{"formula": "monoclinic MnPtAsO6", "sg": "#15", "case": "temp. 600 K", "xc": "r²SCAN+U", "median free path (heat carriers) [nm]": 20, "median speed (heat carriers) [km/s]": 3.2, "median lifetime (heat carriers) [ps]": 5.9}
{"formula": "trigonal Ba3Fe2TcO9", "sg": "#164", "xc": "r²SCAN+U", "field gradient Vzz (Fe) [×10²¹ V/m²]": 1.52, "field gradient's asymmetry (Fe)": 0.00}
{"formula": "triclinic PbC4NH5S2", "sg": "#2", "xc": "r²SCAN shifted to the HSE06 gap + spin-orbit coupling", "refractive index at 589 nm (at 39° from b)": 2.15, "refractive index at 589 nm (at 18° from a)": 2.42, "refractive index at 589 nm (at 38° from c)": 2.55}
{"formula": "beta-NaFeO2-type MgSnN2", "case": "C(N) center, 4a site at x = 0.08, y = 0.62, z = 0.38, in equilibrium with the competing phases the host would decompose into", "xc": "r²SCAN with HSE06 band edges", "formation energy with Fermi level in mid gap [eV]": 4.27}